Task: estimate the GW (G₀W₀@HSE06) result for monoclinic Mg2HgZn3S6 in Cm.
Answer: calculated max. energy gap near EF 3.235 eV and calculated E_LUMO − E_HOMO 3.235 eV

Task: estimate the BEEF-vdW result for Sb-site Ge in tetragonal Y2Sc2CSb2 in I4/mmm (substituted fraction x = 1/10) (remark: doubtful: it includes the strain energy of another functional's geometry).
Answer: substitution energy E_sub 0.24 eV

Task: estimate the r²SCAN result for trigonal La3Pd6Zn2Al in P-3m1.
Answer: E_form -0.72 eV/atom

Task: estimate the r2SCAN-L result for tetragonal WAu4 in I4/m (remark: doubtful: the average over energy may be far from the value at the Fermi level itself, and can even change the other way).
Answer: DOS near EF (about ±0.2 eV) 0.948 states/eV per atom

Task: estimate the r2SCAN+U result for trigonal AcFeTcO6 in P312.
Answer: magnetic moment 0.00 μB per atom

Task: estimate the r2SCAN+rVV10 result for monoclinic LiBi4S7 in Cm.
Answer: E_form -0.50 eV/atom

Q: What does r²SCAN give for tetragonal IrPtGa2 in P4/mmm?
A: The main component Vzz of the EFG tensor at Ga is -2.24 ×10²¹ V/m², the η of the EFG at Ga is 0.00, the size of the Ga NMR quadrupolar coupling CQ is 9.27 MHz and the highest ν_NQR(Ga) is 4.64 MHz.

Task: estimate the r²SCAN result for monoclinic Fe2Ni3Rh4 in C2/m.
Answer: site-projected magnetic moment of Fe 3.23 Bohr magnetons

Task: estimate the GAM result for a neutral Pt-on-Al antisite defect in rhombohedral Ta2PtAl3 in R-3m (24-atom host supercell, chemical potentials taken from the elemental phases) (remark: doubtful: it includes the strain energy of another functional's geometry).
Answer: defect formation energy 0.43 eV

Q: What does TM give for Pt-site Pd (site 1 of 3) in rhombohedral Zr3Pt4 in R-3 (substituted fraction x = 1/16)?
A: The DOS near EF (about ±0.4 eV) is 0.656 states/eV per atom.

Q: What does PBEsol give for trigonal SrHfNb2O8 in P-3m1?
A: The conduction-band effective mass is 0.96 m_0.

Task: estimate the r2SCAN+U result for rhombohedral Mg2FeRuO6 in R3.
Answer: saturation magnetic polarisation Js 0.23 T

Task: estimate the r²SCAN result for Sc6Ir5Zn in Immm.
Answer: density of states at the Fermi energy including spin-orbit interaction 0.34 per eV per atom and cohesive energy per atom with spin-orbit coupling (SOC) 5.79 eV/atom

Q: What does r²SCAN give for tetragonal CaCu4Zn8 in I4/mmm?
A: The mean imaginary part of the interband dielectric function from 800 to 2500 nm is 57.

Task: estimate the HSE06 result for monoclinic ordered CdSe0.25S0.5Te0.25 in Pm.
Answer: frequency of the highest optical mode at Γ in the computed cell 267.9 cm⁻¹ and alloy formation enthalpy from the Pm parent compounds Cd4Se3Te and Cd4S3Te -2.447 meV atom⁻¹

Task: estimate the r²SCAN result for rhombohedral YMg2Pd4In in R-3m.
Answer: average volume of yttrium atoms by Bader partitioning 14.1 Å^3, average volume of magnesium atoms by Bader partitioning 5.9 Å^3, average volume of palladium atoms by Bader partitioning 24.4 Å^3 and average volume of indium atoms by Bader partitioning 17.8 Å^3